First-principles data

Substitutional Be on the In site neighboring a P-on-In antisite defect (Be$_\text{In}$–P$_\text{In}$) in zinc-blende InP was studied in r²SCAN, where its (+1/0) level relative to the valence band maximum equals 0.84 eV and its (0/-1) level relative to the valence band maximum equals 1.03 eV.